Task: estimate the DFT-r2SCAN result for orthorhombic Mn4CoNi3 [Fmm2, No. 42] (remark: not the ground state; doubtful).
Answer: volume of the conventional unit cell 328.4 Å³ and number of atoms in the cell 32

Task: estimate the r²SCAN+rVV10 result for monoclinic SnSTe [P21/m, No. 11].
Answer: volume of the conventional unit cell 169.6 Å³, number of atoms in the cell 6 and volume per atom 28.26 Å³

Q: What does PET-OMat-S (machine-learned potential) give for briartite (Cu2FeGeS4)?
A: The volume of the conventional unit cell is 299.0 Å³ and the number of formula units Z is 2.

Task: estimate the PET-OMat-S (machine-learned potential) result for orthorhombic La2AgAuGa4 [Amm2, No. 38].
Answer: volume of the conventional unit cell (Z = 2) 345.6 Å³

Task: estimate the DFT-r2SCAN result for Zr4TiVN6 [P3m1].
Answer: volume of the conventional unit cell 132.8 Å³ and number of atoms in the cell 12

Q: What does WC give for monoclinic Si3CO8 [C2, No. 5]?
A: The volume of the conventional unit cell (Z = 2) is 330.8 Å³.

Q: What does rigid-ion Morse (force field) give for tetragonal BaCaTi2O6 [P4/mmm, No. 123]?
A: The volume of the conventional unit cell is 121.1 Å³, the number of formula units Z is 1 and the volume per atom is 12.11 Å³.

Task: estimate the PET-OMat-S (machine-learned potential) result for B2 AuTi [Pm-3m].
Answer: volume of the conventional unit cell 34.95 Å³ and number of atoms in the cell 2

Q: What does DFT-PBEsol give for rhombohedral CdBeSSe [R3m, No. 160]?
A: The volume of the conventional unit cell (hexagonal axes, Z = 6) is 496.4 Å³ and the volume per atom is 20.68 Å³.

Q: What does DFT-r2SCAN give for Ba6Mg23 [Fm-3m]?
A: The volume of the conventional unit cell (Z = 4) is 3507 Å³.

Q: What does CHGNet 0.3.0 (machine-learned potential) give for orthorhombic HgBe3Te4 [Amm2, No. 38]?
A: The volume of the conventional unit cell is 408.5 Å³ and the number of formula units Z is 2.

Task: estimate the PET-OMat-S (machine-learned potential) result for hexagonal RhCu [P-6m2, No. 187].
Answer: volume of the conventional unit cell 26.42 Å³, number of atoms in the cell 2 and volume per atom 13.21 Å³

Q: What does GFN1-xTB (tight binding) give for rhombohedral Al2GaP3 [R3, No. 146]?
A: The volume of the conventional unit cell (hexagonal axes) is 782.7 Å³ and the number of formula units Z is 6.

Q: What does DFT-r2SCAN give for monoclinic ordered InBr0.5Cl0.5 [Pm, No. 6]?
A: The volume of the conventional unit cell (4 atoms) is 124.5 Å³.

Task: estimate the DFT-r2SCAN result for GdNi2Ge2 [I4/mmm].
Answer: volume of the conventional unit cell 161.2 Å³ and number of atoms in the cell 10

Task: estimate the DFT-r2SCAN result for KMo6S8 [R-3].
Answer: volume of the conventional unit cell (hexagonal axes) 886.5 Å³ and number of formula units Z 3